DFT results

crystal, symmetry, system, method, result, experimental value
Ta2SrO6, C2/m, -, DFT-PBE, density ρ 6.66 g/cm^3; E_compound − E_competing phases 30 meV per atom; atomization energy per atom 7.06 eV per atom, -
In3HgCu2, Pmma, -, DFT-r2SCAN, density ρ 9.02 g/cm^3; E_compound − E_competing phases 38 meV per atom; atomization energy per atom 2.60 eV per atom; density of states at the Fermi level 0.34 per eV per atom, -
LiAgCl2, R-3m, uniaxially strained by +0.5% along [0001], PBE+D3, lowest zone-centre optic mode frequency (negative when imaginary) 70.27 cm^-1, -
NaSrSb, P-62m, -, DFT-r2SCAN, conduction-band density of states effective mass 0.38 m_e; electron effective mass in the lightest direction 0.12 m_e; electron effective mass in the heaviest direction 0.78 m_e; CB to CB+1 separation ΔE at the CBM k-point 0.35 eV; hole density-of-states effective mass 0.73 m_e; smallest principal effective mass of holes 0.23 m_e, -
ZnCa2N2, I4/mmm, -, DFT-r2SCAN, calculated Kane energy parameter of the lowest vertical band-to-band transition 0.00 eV, -
Al2Au2Sr, I4/mmm, -, DFT-r2SCAN, "mean imaginary relative permittivity ε″ due to interband transitions in the 800–2500 nm range 24.0; volume-normalized absorption cross-section of a small spherical particle in water, averaged over λ = 700–1350 nm 5.2 μm² per μm³; volume-normalized absorption cross-section of a small spherical particle in water, averaged over λ = 400–700 nm 21.0 μm² per μm³", -
Li2TiO3, Imm2, -, DFT-HSE06, "calculated smallest direct band-gap energy Eg,dir 4.48 eV; density ρ 3.54 g/cm^3; E_compound − E_competing phases 20 meV per atom", Li2TiO3 (C2/c): density 3.42 g/cm³
PbFCl-type SrFI, -, -, PET-OMAD-S (machine-learned potential), lowest zone-centre optic mode frequency (negative when imaginary) 54.53 cm^-1, -